DFT results

Y2Pd2Sn in C2/c by r2SCAN => density of states at the Fermi energy including spin-orbit interaction 0.41 per eV per atom
Pd6Au2Si in Amm2 by r2SCAN => density of states at the Fermi energy including spin-orbit interaction 0.38 per eV per atom
Ag12In3Sn in P4/mmm by r2SCAN => density of states at the Fermi energy including spin-orbit interaction 0.30 per eV per atom
Ca4RuSn in C2/c by r2SCAN => density of states at the Fermi energy including spin-orbit interaction 0.51 per eV per atom
Y4SnPTe2 in P2/m by r2SCAN+rVV10 => density of states at the Fermi energy including spin-orbit interaction 0.28 per eV per atom
CsTlPbBi2 in I-4m2 by r2SCAN+rVV10 => density of states at the Fermi energy including spin-orbit interaction 0.32 per eV per atom
Pt2Sn in Pnma by r2SCAN => density of states at the Fermi energy including spin-orbit interaction 0.28 per eV per atom
LaAu5Ga2Sn in P4/mmm by r2SCAN => density of states at the Fermi energy including spin-orbit interaction 0.38 per eV per atom
Sr2Ir2CuSi3 in Amm2 by r2SCAN => density of states at the Fermi energy including spin-orbit interaction 0.42 per eV per atom
V2Ni8Ir in C2/m by r2SCAN => density of states at the Fermi energy including spin-orbit interaction 0.90 per eV per atom, cohesive energy with SOC 4.84 eV per atom
Ti2WRh in P4/mmm by r2SCAN => density of states at the Fermi energy including spin-orbit interaction 0.58 per eV per atom, cohesive energy with SOC 6.01 eV per atom
MgNi3Sn3 in R-3 by r2SCAN => density of states at the Fermi energy including spin-orbit interaction 0.33 per eV per atom
ZrRhPtIn in I-4m2 by r2SCAN => density of states at the Fermi energy including spin-orbit interaction 0.17 per eV per atom
SrPt3In3 in P6_3/m by r2SCAN => density of states at the Fermi energy including spin-orbit interaction 0.25 per eV per atom
Hg3GaBr in C2 by r2SCAN+rVV10 => density of states at the Fermi energy including spin-orbit interaction 0.21 per eV per atom
Pd2AgTl in P4/mmm by r2SCAN => density of states at the Fermi energy including spin-orbit interaction 0.17 per eV per atom